CaCuP [#194] / DFT (r2SCAN) / thermal expansion coefficient along the a axis at 300 K: 11.7 ×10⁻⁶ K⁻¹ / αb (300 K): 11.7 ×10⁻⁶ K⁻¹ / coefficient of thermal expansion (CTE) in the c direction at 300 K: 16.4 ×10⁻⁶ K⁻¹
CuAu-ordered Ga2SbAs [P-4m2] / r2SCAN+rVV10 / thermal expansion coefficient along the a axis at 300 K: 6.7 ×10⁻⁶ K⁻¹ / αb (300 K): 6.7 ×10⁻⁶ K⁻¹ / coefficient of thermal expansion (CTE) in the c direction at 300 K: 6.1 ×10⁻⁶ K⁻¹